First-principles data

| compound | symmetry | method | result |
|---|---|---|---|
| WEuF₆ | C2/m, No. 12 | r2SCAN+U | Vzz at the W nucleus -17.2 ×10²¹ V/m²; quadrupole asymmetry parameter for tungsten 0.12 |
| Cd₂TlNaCl₆ | C2/c, No. 15 | r2SCAN+rVV10 | Vzz at the Na nucleus -0.36 ×10²¹ V/m²; quadrupole asymmetry parameter for sodium 0.06; absolute value of eQV_zz/h at the sodium nucleus 0.903 MHz; highest-frequency Na NQR line 0.452 MHz; Vzz at the Tl nucleus -5.91 ×10²¹ V/m²; quadrupole asymmetry parameter for thallium 0.24 |
| PdY₂BaO₅ | P4/mbm, No. 127 | r2SCAN meta-GGA | Vzz at the Ba nucleus -8.32 ×10²¹ V/m²; quadrupole asymmetry parameter for barium 0.00; absolute value of eQV_zz/h at the barium nucleus 47.5 MHz; highest-frequency Ba NQR line 23.7 MHz; Vzz at the Y nucleus 5.16 ×10²¹ V/m²; quadrupole asymmetry parameter for yttrium 0.02 |
| KAtF2 | R-3m | r2SCAN meta-GGA | Vzz at the F nucleus 13.8 ×10²¹ V/m²; quadrupole asymmetry parameter for fluorine 0.00 |
| Sr3Fe2NbO9 | P-3m1 | r2SCAN+U | Vzz at the Fe nucleus -0.32 ×10²¹ V/m²; quadrupole asymmetry parameter for iron 0.00; Vzz at the Nb nucleus -0.97 ×10²¹ V/m²; quadrupole asymmetry parameter for niobium 0.00; absolute value of eQV_zz/h at the niobium nucleus 7.47 MHz; highest-frequency Nb NQR line 1.25 MHz |
| YGa2BO6 | C2/c | r2SCAN meta-GGA | Vzz at the Y nucleus 14.4 ×10²¹ V/m²; quadrupole asymmetry parameter for yttrium 0.70; Vzz at the Ga nucleus 8.63 ×10²¹ V/m²; quadrupole asymmetry parameter for gallium 0.53; absolute value of eQV_zz/h at the gallium nucleus 35.7 MHz; highest-frequency Ga NQR line 18.7 MHz |
| InCuGd | P6̄2m, No. 189 | r2SCAN meta-GGA | Vzz at the Gd nucleus 3.74 ×10²¹ V/m²; quadrupole asymmetry parameter for gadolinium 0.41; absolute value of eQV_zz/h at the gadolinium nucleus 115 MHz; highest-frequency Gd NQR line 59.0 MHz; Vzz at the In nucleus 6.80 ×10²¹ V/m²; quadrupole asymmetry parameter for indium 0.21 |
| PtLa₂Si | P2₁/m, No. 11 | r2SCAN meta-GGA | Vzz at the Si nucleus -1.72 ×10²¹ V/m²; quadrupole asymmetry parameter for silicon 0.91 |